Simulation summary

Ba2AgGa3Al4 [P-4m2], neutral Ga vacancy, site 1b at 0.5 0.5 0, Ga-rich | DFT-r2SCAN (remark: ends as Al on Ga's site beside a vacancy of Al) | ΔEf: 1.42 eV
Ba5Al5Sn [P-6m2], neutral tin vacancy, Sn-rich chemical potentials | DFT-r2SCAN | ΔEf: 2.19 eV
LaBiGeO6 [P312], neutral O vacancy, O-rich | r2SCAN+rVV10 | ΔEf: 1.84 eV
W2Mo2GeSi7 [P4mm], neutral tungsten on the molybdenum site (next to 1 Ge and 9 Si), 48-site supercell, all Δμ = 0 relative to the elemental phases | DFT-r2SCAN | ΔEf: 0.50 eV
Y4ZnGa3 [Pmm2], neutral Zn-on-Y antisite (next to 6 Ga and 1 Zn), 32-atom cell, from the pure elements | DFT-HSE06 (remark: doubtful: it includes the strain energy of another functional's geometry) | ΔEf: 1.95 eV
YFe2GeP [I4mm], neutral germanium on the phosphorus site, 25-site supercell, all Δμ = 0 relative to the elemental phases | DFT-PBEsol | ΔEf: 1.69 eV
CaZn2AlSi [I-4m2], neutral calcium vacancy, 25-site supercell, all Δμ = 0 relative to the elemental phases | DFT (LDA) (remark: doubtful: it includes the strain energy of another functional's geometry) | ΔEf: 3.16 eV
L12 Mn3Ge [Pm-3m], neutral germanium vacancy, Ge-rich chemical potentials | DFT-r2SCAN (remark: ends as Mn on Ge's site beside a vacancy of Mn) | ΔEf: 2.14 eV
HfMoSb4 [Cm], neutral antimony vacancy (next to 1 Hf, 2 Mo and 3 Sb), 48-site supercell, all Δμ = 0 relative to the elemental phases | r2SCAN-L (remark: doubtful: it includes the strain energy of another functional's geometry) | ΔEf: 1.79 eV
Na3SrMnN3 [R-3], neutral N vacancy, N-rich | DFT-r2SCAN | ΔEf: 1.99 eV
TiAuAl [P63/mmc], neutral aluminum vacancy, Al-rich chemical potentials | DFT-r2SCAN | ΔEf: 2.00 eV
TiVInC [P63mc], neutral carbon vacancy, C-rich chemical potentials | DFT-PBEsol | ΔEf: 3.31 eV
La3RhAl3Ge2 [P31m], neutral Al-on-Ge antisite, 27-atom cell, from the pure elements | DFT-PBEsol | ΔEf: 1.20 eV
Mg4Rh2PtAu [R-3m], neutral platinum vacancy, 32-site supercell, all Δμ = 0 relative to the elemental phases | DFT-PBEsol | ΔEf: 2.06 eV
LaMnF5 [C2/c], neutral fluorine vacancy (next to 1 La and 1 Mn), 28-site supercell, all Δμ = 0 relative to the elemental phases | DFT-PBEsol (remark: not the ground state) | ΔEf: 5.96 eV
Ca2AgZn2P3 [P63/mmc], neutral silver vacancy, 48-site supercell, all Δμ = 0 relative to the elemental phases | DFT-PBEsol | ΔEf: 0.20 eV
Ba2Au [I4/mmm], neutral Au vacancy, 27-atom cell, Ba-rich | DFT-PBEsol | ΔEf: 0.19 eV
Sn2TeSe6, neutral tellurium on the tin site in a sheet, 27-site supercell, all Δμ = 0 relative to the elemental phases | DFT (LDA) (remark: doubtful: it includes the strain energy of another functional's geometry) | ΔEf: 1.06 eV
InGaAl4As6 [P3m1], neutral As vacancy (site 3 of 6), 48-atom cell, from the pure elements | DFT-PBEsol | ΔEf: 3.68 eV
Bi2Sb2S3 [R-3m], neutral bismuth on the antimony site, 28-site supercell, all Δμ = 0 relative to the elemental phases | DFT (LDA) (remark: doubtful: it includes the strain energy of another functional's geometry) | ΔEf: -0.02 eV
Pt3In7 [Im-3m], neutral platinum vacancy, Pt-rich chemical potentials | DFT-r2SCAN | ΔEf: 2.16 eV
AgCo2S4 [Fd-3m], neutral silver vacancy, Ag-rich chemical potentials | DFT-r2SCAN | ΔEf: 1.18 eV
olivine MnPO4, neutral manganese vacancy, Mn-rich chemical potentials | r2SCAN+U | ΔEf: 9.25 eV
Pd6NiAg [P4/mmm], neutral palladium vacancy (next to 4 Ni and 8 Pd), 32-site supercell, all Δμ = 0 relative to the elemental phases | PET-OMat-S (machine-learned potential) | ΔEf: 1.12 eV